| compound | space group | theory | remark | result |
|---|---|---|---|---|
| C₁₈La₁₁Mn₃ | R3̄, #148 | r2SCAN shifted to the HSE06 gap | - | computed excess of the optical onset over the energy gap 0.13 eV; E_onset (direct absorption, α = 10/μm) 1.28 eV; absorption coefficient at 589 nm from direct transitions 52 per μm; η_max of an ideal 0.5 μm thick solar cell (direct transitions only) 23.0 % |
| PuTeBr | Cmcm | r2SCAN+rVV10 shifted to the HSE06 gap | - | computed excess of the optical onset over the energy gap 0.40 eV; E_onset (direct absorption, α = 10/μm) 2.73 eV; absorption coefficient at 589 nm from direct transitions 0.00 per μm; η_max of an ideal 0.5 μm thick solar cell (direct transitions only) 11.7 % |
| PoRb₃Se₃Ta | R3m, #160 | r2SCAN shifted to the HSE06 gap + spin-orbit coupling | - | computed excess of the optical onset over the energy gap 0.02 eV; E_onset (direct absorption, α = 10/μm) 2.79 eV; absorption coefficient at 589 nm from direct transitions 0.00 per μm; η_max of an ideal 0.5 μm thick solar cell (direct transitions only) 15.0 % |
| Cs2Rb3AuP2 | P63/mmc | r2SCAN+rVV10 shifted to the HSE06 gap | - | computed excess of the optical onset over the energy gap 0.61 eV; E_onset (direct absorption, α = 10/μm) 1.71 eV; absorption coefficient at 589 nm from direct transitions 21 per μm; η_max of an ideal 0.5 μm thick solar cell (direct transitions only) 17.1 % |
| Cs₃Mg₂NaPb₂ | Pm, #6 | r2SCAN shifted to the HSE06 gap | - | computed excess of the optical onset over the energy gap 0.44 eV; E_onset (direct absorption, α = 10/μm) 1.24 eV; absorption coefficient at 589 nm from direct transitions 63 per μm; η_max of an ideal 0.5 μm thick solar cell (direct transitions only) 1.9 % |
| GeLa₂O₈Ru | C2, #5 | r2SCAN shifted to the HSE06 gap | - | computed excess of the optical onset over the energy gap 0.08 eV; E_onset (direct absorption, α = 10/μm) 2.28 eV; absorption coefficient at 589 nm from direct transitions 1.1 per μm; η_max of an ideal 0.5 μm thick solar cell (direct transitions only) 17.8 % |
| FRbSeTl₂ | P2₁/m, #11 | r2SCAN+rVV10 shifted to the HSE06 gap | - | computed excess of the optical onset over the energy gap 0.14 eV; E_onset (direct absorption, α = 10/μm) 2.27 eV; absorption coefficient at 589 nm from direct transitions 3.5 per μm; η_max of an ideal 0.5 μm thick solar cell (direct transitions only) 27.2 % |
| FeGaO₆Pt | P3̄1c, #163 | r2SCAN+U shifted to the HSE06 gap | - | computed excess of the optical onset over the energy gap 0.06 eV; E_onset (direct absorption, α = 10/μm) 0.63 eV; absorption coefficient at 589 nm from direct transitions 29 per μm; η_max of an ideal 0.5 μm thick solar cell (direct transitions only) 16.5 % |
| CaAs | P-62m | r2SCAN+rVV10 shifted to the HSE06 gap | - | computed excess of the optical onset over the energy gap 1.59 eV; E_onset (direct absorption, α = 10/μm) 2.38 eV; η_max of an ideal 0.5 μm thick solar cell (direct transitions only) 1.8 % |
| La₂Mo₂O₇ | Pnnm, #58 | r2SCAN+U shifted to the HSE06 gap | - | computed excess of the optical onset over the energy gap 1.68 eV; E_onset (direct absorption, α = 10/μm) 3.04 eV; absorption coefficient at 589 nm from direct transitions 0.47 per μm; η_max of an ideal 0.5 μm thick solar cell (direct transitions only) 12.8 % |
| EuO₆Pb₂Sb | R3̄, #148 | r2SCAN shifted to the HSE06 gap | - | computed excess of the optical onset over the energy gap 0.10 eV; E_onset (direct absorption, α = 10/μm) 2.72 eV; absorption coefficient at 589 nm from direct transitions 0.00 per μm; η_max of an ideal 0.5 μm thick solar cell (direct transitions only) 9.9 % |
| KAlTe2 | I4/mcm | r2SCAN+rVV10 shifted to the HSE06 gap | - | computed excess of the optical onset over the energy gap 0.80 eV; E_onset (direct absorption, α = 10/μm) 3.62 eV; absorption coefficient at 589 nm from direct transitions 0.00 per μm; η_max of an ideal 0.5 μm thick solar cell (direct transitions only) 2.1 % |
| AgCs₂I₆Pu | C2/m, #12 | r2SCAN+rVV10 shifted to the HSE06 gap | - | computed excess of the optical onset over the energy gap 0.19 eV; E_onset (direct absorption, α = 10/μm) 4.62 eV; absorption coefficient at 589 nm from direct transitions 0.00 per μm; η_max of an ideal 0.5 μm thick solar cell (direct transitions only) 5.6 % |
| Mg2TaWO6 | R3 | r2SCAN+U shifted to the HSE06 gap | - | computed excess of the optical onset over the energy gap 0.03 eV; E_onset (direct absorption, α = 10/μm) 2.47 eV; absorption coefficient at 589 nm from direct transitions 0.00 per μm; η_max of an ideal 0.5 μm thick solar cell (direct transitions only) 12.8 % |
| Ba₂Se₆Tl₃U | C2/m, #12 | r2SCAN+rVV10 shifted to the HSE06 gap | - | computed excess of the optical onset over the energy gap 0.20 eV; E_onset (direct absorption, α = 10/μm) 2.48 eV; absorption coefficient at 589 nm from direct transitions 1.7 per μm; η_max of an ideal 0.5 μm thick solar cell (direct transitions only) 19.1 % |
| Br₂Cl₄HfSe₄ | P1̄, #2 | r2SCAN+rVV10 shifted to the HSE06 gap | - | computed excess of the optical onset over the energy gap 0.06 eV; E_onset (direct absorption, α = 10/μm) 2.05 eV; η_max of an ideal 0.5 μm thick solar cell (direct transitions only) 22.1 % |
| Bi₂GePo₄ | R3̄m, #166 | r2SCAN+rVV10 shifted to the HSE06 gap | - | computed excess of the optical onset over the energy gap 0.30 eV; E_onset (direct absorption, α = 10/μm) 0.88 eV; absorption coefficient at 589 nm from direct transitions 150 per μm; η_max of an ideal 0.5 μm thick solar cell (direct transitions only) 3.8 % |
| K4CeAc3O8 | R-3m | r2SCAN+U shifted to the HSE06 gap | - | computed excess of the optical onset over the energy gap 1.46 eV; E_onset (direct absorption, α = 10/μm) 5.93 eV; absorption coefficient at 589 nm from direct transitions 0.00 per μm; η_max of an ideal 0.5 μm thick solar cell (direct transitions only) 1.9 % |
| K₃PrTe₆Tm₂ | C2/m, #12 | r2SCAN+rVV10 shifted to the HSE06 gap | 4f levels left out | computed excess of the optical onset over the energy gap 0.90 eV; E_onset (direct absorption, α = 10/μm) 2.93 eV; absorption coefficient at 589 nm from direct transitions 0.00 per μm; η_max of an ideal 0.5 μm thick solar cell (direct transitions only) 4.6 % |
| Sc₂Se₄Ti | C2/m, #12 | r2SCAN shifted to the HSE06 gap | - | computed excess of the optical onset over the energy gap 0.41 eV; E_onset (direct absorption, α = 10/μm) 1.52 eV; absorption coefficient at 589 nm from direct transitions 35 per μm; η_max of an ideal 0.5 μm thick solar cell (direct transitions only) 20.9 % |
| Na2Sr3PaSe6 | C2/m | r2SCAN+rVV10 shifted to the HSE06 gap | - | computed excess of the optical onset over the energy gap 1.06 eV; E_onset (direct absorption, α = 10/μm) 4.29 eV; absorption coefficient at 589 nm from direct transitions 0.00 per μm; η_max of an ideal 0.5 μm thick solar cell (direct transitions only) 6.9 % |
| Br₁₀RuY₆ | P1̄, #2 | r2SCAN+rVV10 shifted to the HSE06 gap | - | computed excess of the optical onset over the energy gap 0.02 eV; absorption coefficient at 589 nm from direct transitions 8.4 per μm; η_max of an ideal 0.5 μm thick solar cell (direct transitions only) 21.2 % |
| Ga₂SeTe₂ | Cc, #9 | r2SCAN+rVV10 shifted to the HSE06 gap | - | computed excess of the optical onset over the energy gap 0.15 eV; E_onset (direct absorption, α = 10/μm) 2.05 eV; absorption coefficient at 589 nm from direct transitions 11 per μm; η_max of an ideal 0.5 μm thick solar cell (direct transitions only) 28.5 % |
| GeSrTe₃ | P2₁/c, #14 | r2SCAN+rVV10 shifted to the HSE06 gap | - | computed excess of the optical onset over the energy gap 0.02 eV; E_onset (direct absorption, α = 10/μm) 1.59 eV; absorption coefficient at 589 nm from direct transitions 20 per μm; η_max of an ideal 0.5 μm thick solar cell (direct transitions only) 29.9 % |